{"formula": "MgHf2ZrN (magnesium hafnium zirconium nitride)", "sg": "P4/mmm, tetragonal", "xc": "r2SCAN meta-GGA", "shortest Hf–N bond length [Å]": 2.21, "shortest Zr–N bond length [Å]": 2.29, "shortest Mg–Zr bond length [Å]": 3.13}
{"formula": "Cs3As2Cl9", "sg": "P-3m1, trigonal", "xc": "r²SCAN+rVV10", "shortest As–Cl bond length [Å]": 2.34, "shortest Cs–Cl bond length [Å]": 3.58}
{"formula": "ordered W0.5Mo0.5Rh2", "sg": "C2/m, monoclinic", "xc": "r2SCAN meta-GGA", "shortest Mo–Rh bond length [Å]": 2.71, "shortest W–Rh bond length [Å]": 2.71}
{"formula": "intermetallic MnNi6Rh", "sg": "P4/mmm, tetragonal", "xc": "r2SCAN meta-GGA", "shortest Mn–Ni bond length [Å]": 2.52, "shortest Ni–Ni bond length [Å]": 2.52, "shortest Ni–Rh bond length [Å]": 2.52}
{"formula": "intermetallic YbCu4Ga8", "sg": "I4/mmm, tetragonal", "xc": "r2SCAN meta-GGA", "shortest Cu–Ga bond length [Å]": 2.55, "shortest Yb–Ga bond length [Å]": 3.01}
{"formula": "C28H32ClCuN8S4", "sg": "I-4, tetragonal", "xc": "r²SCAN+rVV10", "shortest Cu–S bond length [Å]": 2.29}
{"formula": "CsAg3ZrTe4 (cesium silver zirconium telluride)", "sg": "P21/m, monoclinic", "xc": "r²SCAN+rVV10", "shortest Zr–Te bond length [Å]": 2.69, "shortest Ag–Te bond length [Å]": 2.79, "shortest Ag–Ag bond length [Å]": 2.82, "shortest Cs–Te bond length [Å]": 3.87}
{"formula": "C8H24Cl2N2O", "sg": "C2/c, monoclinic", "xc": "r²SCAN+rVV10", "shortest H–O bond length [Å]": 0.98, "shortest H–N bond length [Å]": 1.03, "shortest C–H bond length [Å]": 1.09, "shortest H–Cl bond length [Å]": 2.11}
{"formula": "NaTl3Ga2I6", "sg": "C2/m", "xc": "r²SCAN+rVV10", "shortest Na–I bond length [Å]": 3.21, "shortest Ga–I bond length [Å]": 3.27, "shortest Tl–I bond length [Å]": 3.45}
{"formula": "Nb4Rh5Zn", "sg": "P4/mmm", "xc": "r2SCAN meta-GGA", "shortest Rh–Zn bond length [Å]": 2.61, "shortest Nb–Rh bond length [Å]": 2.74}
{"formula": "ordered CoGa0.5Al0.5", "sg": "P4/mmm, tetragonal", "xc": "r2SCAN meta-GGA", "shortest Co–Ga bond length [Å]": 2.46, "shortest Co–Al bond length [Å]": 2.47}
{"formula": "intermetallic Nb13Pd3", "sg": "Amm2, orthorhombic", "xc": "r2SCAN meta-GGA", "shortest Nb–Pd bond length [Å]": 2.74, "shortest Nb–Nb bond length [Å]": 2.75}